crystal, space group, functional, result
InNbMoTe₄, "Pbcm, No. 57", HSE06 hybrid DFT, conventional cell volume 817.9 Å³; number of atoms in the cell 28
Na₄CuO₃, "Cc, No. 9", r2SCAN+U, conventional cell volume (Z = 4) 461.1 Å³
Mo3TaS8, P-6m2, PBE+D3(BJ), conventional cell volume 211.6 Å³; number of atoms in the cell 12; volume per atom 17.63 Å³
RhCu₄Al₅, "P4/m, No. 83", LAK, conventional cell volume 133.4 Å³; number of atoms in the cell 10